Calculated properties

Calculations on holes in La3Ga5SiO14 [No. 143] with r2SCAN+SOC (remark: The holes are so heavy that they may hop rather than move in bands, which the calculation assumes) yield a thermopower S with 1e+18 carriers/cm³ at 300 K of 763 uV/K, a thermopower S with 1e+19 carriers/cm³ at 300 K of 564 uV/K, a thermopower S with 1e+20 carriers/cm³ at 300 K of 366 uV/K and a thermopower S with 1e+21 carriers/cm³ at 300 K of 166 uV/K.
Calculations on n-type carriers in K2HgO2 [No. 139] with HSE06+SOC yield a thermopower S with 1e+18 carriers/cm³ at 300 K of -633 uV/K, a thermopower S with 1e+19 carriers/cm³ at 300 K of -435 uV/K, a thermopower S with 1e+20 carriers/cm³ at 300 K of -238 uV/K and a thermopower S with 1e+21 carriers/cm³ at 300 K of -59 uV/K.
With r2SCAN+SOC, we obtain for holes in ScSbSe3 [No. 11] (remark: The undoped crystal's own electrons and holes change the coefficient by 10 μV/K or more up to 10¹⁸ per cm³ at 900 K, and the second set's often at heavier doping and lower temperature too. Those values hang on the gap, and on giving electrons and holes the same relaxation time. r2SCAN usually makes a gap too narrow. HSE06 gives these bands a gap of 1.08 eV) a thermopower S with 1e+18 carriers/cm³ at 300 K of 435 uV/K, a thermopower S with 1e+19 carriers/cm³ at 300 K of 240 uV/K, a thermopower S with 1e+20 carriers/cm³ at 300 K of 80 uV/K and a thermopower S with 1e+21 carriers/cm³ at 300 K of 19 uV/K.
Calculations on n-type carriers in BaGa4O7 [No. 15] with HSE06+SOC yield a thermopower S with 1e+18 carriers/cm³ at 300 K of -369 uV/K, a thermopower S with 1e+19 carriers/cm³ at 300 K of -182 uV/K and a thermopower S with 1e+20 carriers/cm³ at 300 K of -53 uV/K.
With r2SCAN+SOC, we obtain for holes in Cu2GeS3 [No. 44] (remark: The undoped crystal's own electrons and holes change the coefficient by 10 μV/K or more up to 10²⁰ per cm³ at 300 K, up to 10²⁰ at 600 K and up to 10²¹ at 900 K, and the second set's often at heavier doping and lower temperature too. Those values, of which some even have their sign reversed, hang on the overlap, and on giving electrons and holes the same relaxation time. r2SCAN can close a real gap. HSE06 gives these bands a gap of 0.65 eV) a thermopower S with 1e+18 carriers/cm³ at 300 K of -4 uV/K, a thermopower S with 1e+19 carriers/cm³ at 300 K of 17 uV/K, a thermopower S with 1e+20 carriers/cm³ at 300 K of 103 uV/K and a thermopower S with 1e+21 carriers/cm³ at 300 K of 34 uV/K.
With HSE06+SOC, we obtain for n-type carriers in Ba2In2O5 [No. 123] a thermopower S with 1e+18 carriers/cm³ at 300 K of -317 uV/K, a thermopower S with 1e+19 carriers/cm³ at 300 K of -139 uV/K and a thermopower S with 1e+20 carriers/cm³ at 300 K of -37 uV/K.
With r2SCAN+SOC, we obtain for holes in La3PtGa5O14 [No. 150] (remark: The holes are so heavy that they may hop rather than move in bands, which the calculation assumes) a thermopower S with 1e+18 carriers/cm³ at 300 K of 741 uV/K, a thermopower S with 1e+19 carriers/cm³ at 300 K of 542 uV/K, a thermopower S with 1e+20 carriers/cm³ at 300 K of 343 uV/K and a thermopower S with 1e+21 carriers/cm³ at 300 K of 138 uV/K.
Calculations on n-type carriers in BPS4 [No. 23] with r2SCAN+SOC yield a thermopower S with 1e+18 carriers/cm³ at 300 K of -563 uV/K, a thermopower S with 1e+19 carriers/cm³ at 300 K of -366 uV/K, a thermopower S with 1e+20 carriers/cm³ at 300 K of -175 uV/K and a thermopower S with 1e+21 carriers/cm³ at 300 K of -44 uV/K.
Calculations on n-type carriers in ordered Hg0.25Cd0.75Te [No. 215] with HSE06+SOC yield a thermopower S with 1e+18 carriers/cm³ at 300 K of -170 uV/K and a thermopower S with 1e+19 carriers/cm³ at 300 K of -53 uV/K.
With HSE06+SOC, we obtain for electrons in NaGaCl4 [P212121] a thermopower S with 1e+18 carriers/cm³ at 300 K of -408 uV/K, a thermopower S with 1e+19 carriers/cm³ at 300 K of -217 uV/K and a thermopower S with 1e+20 carriers/cm³ at 300 K of -70 uV/K.
Calculations on holes in CaBiO(CO3)F [Pcca] with HSE06+SOC (remark: The holes are so heavy that they may hop rather than move in bands, which the calculation assumes) yield a thermopower S with 1e+18 carriers/cm³ at 300 K of 793 uV/K, a thermopower S with 1e+19 carriers/cm³ at 300 K of 595 uV/K, a thermopower S with 1e+20 carriers/cm³ at 300 K of 398 uV/K and a thermopower S with 1e+21 carriers/cm³ at 300 K of 210 uV/K.
With r2SCAN+SOC, we obtain for holes in Ba3Ga2HfO8 [No. 164] (remark: The holes are so heavy that they may hop rather than move in bands, which the calculation assumes) a thermopower S with 1e+18 carriers/cm³ at 300 K of 724 uV/K, a thermopower S with 1e+19 carriers/cm³ at 300 K of 526 uV/K, a thermopower S with 1e+20 carriers/cm³ at 300 K of 329 uV/K and a thermopower S with 1e+21 carriers/cm³ at 300 K of 143 uV/K.
Calculations on electrons in SrIn2Se2S2 [Cccm] with HSE06+SOC yield a thermopower S with 1e+18 carriers/cm³ at 300 K of -332 uV/K, a thermopower S with 1e+19 carriers/cm³ at 300 K of -157 uV/K and a thermopower S with 1e+20 carriers/cm³ at 300 K of -99 uV/K.
With HSE06+SOC, we obtain for n-type carriers in Hf2Pt2GaSb [No. 122] a thermopower S with 1e+18 carriers/cm³ at 300 K of -515 uV/K, a thermopower S with 1e+19 carriers/cm³ at 300 K of -323 uV/K, a thermopower S with 1e+20 carriers/cm³ at 300 K of -169 uV/K and a thermopower S with 1e+21 carriers/cm³ at 300 K of -50 uV/K.
Calculations on n-type carriers in AgGaTeS [No. 9] with r2SCAN+SOC yield a thermopower S with 1e+18 carriers/cm³ at 300 K of -240 uV/K, a thermopower S with 1e+19 carriers/cm³ at 300 K of -86 uV/K and a thermopower S with 1e+20 carriers/cm³ at 300 K of -24 uV/K.
With r2SCAN+SOC, we obtain for electrons in SrSnO3 [R-3c] a thermopower S with 1e+18 carriers/cm³ at 300 K of -357 uV/K, a thermopower S with 1e+19 carriers/cm³ at 300 K of -171 uV/K and a thermopower S with 1e+20 carriers/cm³ at 300 K of -49 uV/K.
Calculations on n-type carriers in AgScSe2 [No. 164] with HSE06+SOC yield a thermopower S with 1e+18 carriers/cm³ at 300 K of -555 uV/K, a thermopower S with 1e+19 carriers/cm³ at 300 K of -358 uV/K, a thermopower S with 1e+20 carriers/cm³ at 300 K of -176 uV/K and a thermopower S with 1e+21 carriers/cm³ at 300 K of -59 uV/K.
With HSE06+SOC, we obtain for holes in Sr2Pb [No. 62] a thermopower S with 1e+18 carriers/cm³ at 300 K of 318 uV/K, a thermopower S with 1e+19 carriers/cm³ at 300 K of 188 uV/K, a thermopower S with 1e+20 carriers/cm³ at 300 K of 77 uV/K and a thermopower S with 1e+21 carriers/cm³ at 300 K of 15 uV/K.
Calculations on holes in MgSnP2 [No. 122] with r2SCAN+SOC yield a thermopower S with 1e+18 carriers/cm³ at 300 K of 515 uV/K, a thermopower S with 1e+19 carriers/cm³ at 300 K of 327 uV/K, a thermopower S with 1e+20 carriers/cm³ at 300 K of 174 uV/K and a thermopower S with 1e+21 carriers/cm³ at 300 K of 67 uV/K.
With HSE06+SOC, we obtain for n-type carriers in BaCaSi [No. 62] a thermopower S with 1e+18 carriers/cm³ at 300 K of -365 uV/K, a thermopower S with 1e+19 carriers/cm³ at 300 K of -179 uV/K and a thermopower S with 1e+20 carriers/cm³ at 300 K of -58 uV/K.
With HSE06+SOC, we obtain for electrons in TiSnS3 [Pnma] a thermopower S with 1e+18 carriers/cm³ at 300 K of -614 uV/K, a thermopower S with 1e+19 carriers/cm³ at 300 K of -416 uV/K, a thermopower S with 1e+20 carriers/cm³ at 300 K of -222 uV/K and a thermopower S with 1e+21 carriers/cm³ at 300 K of -59 uV/K.
With HSE06+SOC, we obtain for holes in AgNb3O8 [No. 72] a thermopower S with 1e+18 carriers/cm³ at 300 K of 738 uV/K, a thermopower S with 1e+19 carriers/cm³ at 300 K of 539 uV/K, a thermopower S with 1e+20 carriers/cm³ at 300 K of 341 uV/K and a thermopower S with 1e+21 carriers/cm³ at 300 K of 150 uV/K.
With r2SCAN+SOC, we obtain for n-type carriers in AgGeF5 [No. 15] a thermopower S with 1e+18 carriers/cm³ at 300 K of -417 uV/K, a thermopower S with 1e+19 carriers/cm³ at 300 K of -225 uV/K and a thermopower S with 1e+20 carriers/cm³ at 300 K of -75 uV/K.
With HSE06+SOC, we obtain for n-type carriers in Ba2SrIn2As4 [No. 12] a thermopower S with 1e+18 carriers/cm³ at 300 K of -420 uV/K, a thermopower S with 1e+19 carriers/cm³ at 300 K of -238 uV/K, a thermopower S with 1e+20 carriers/cm³ at 300 K of -106 uV/K and a thermopower S with 1e+21 carriers/cm³ at 300 K of -13 uV/K.